DFT results

At the r2SCAN meta-GGA level, tetragonal BaAu2Ge2 in I4/mmm, #139 shows an Im ε_inter at ħω = 3 eV of 16 and an Im ε_inter at ħω = 5 eV of 6.3.
At the r2SCAN+rVV10 level, trigonal Ta2CSe2 in P-3m1, #164 shows an Im ε_inter at ħω = 3 eV of 10 and an Im ε_inter at ħω = 5 eV of 9.8.
At the r2SCAN+rVV10 level, Ba3InBi in C2/m shows an Im ε_inter at ħω = 3 eV of 11 and an Im ε_inter at ħω = 5 eV of 5.2.
According to r2SCAN meta-GGA, tetragonal Y2Ni3CuGe4 in P-4m2, #115 has an Im ε_inter at ħω = 0.5 eV of 50, an Im ε_inter at ħω = 0.75 eV of 36, an Im ε_inter at ħω = 1 eV of 29, an Im ε_inter at ħω = 1.25 eV of 18, an Im ε_inter at ħω = 1.5 eV of 15 and an Im ε_inter at ħω = 2 eV of 9.7.
According to r2SCAN meta-GGA, monoclinic Ca2InSn in P2_1/m, #11 has an Im ε_inter at ħω = 0.5 eV of 3.8, an Im ε_inter at ħω = 0.75 eV of 4.4, an Im ε_inter at ħω = 1 eV of 8.0, an Im ε_inter at ħω = 1.25 eV of 11, an Im ε_inter at ħω = 1.5 eV of 16 and an Im ε_inter at ħω = 2 eV of 20.
According to r2SCAN meta-GGA, orthorhombic Ti4CP2 in Pbam, #55 has an Im ε_inter at ħω = 3 eV of 12 and an Im ε_inter at ħω = 5 eV of 10.
At the r2SCAN+rVV10 level, SnSbTe2 in P4/mmm shows an Im ε_inter at ħω = 3 eV of 8.1 and an Im ε_inter at ħω = 5 eV of 1.5.
At the r2SCAN meta-GGA level, tetragonal LaRuIrP2 in P4/nmm, #129 shows an Im ε_inter at ħω = 0.5 eV of 32, an Im ε_inter at ħω = 0.75 eV of 22, an Im ε_inter at ħω = 1 eV of 24, an Im ε_inter at ħω = 1.25 eV of 20, an Im ε_inter at ħω = 1.5 eV of 18 and an Im ε_inter at ħω = 2 eV of 12.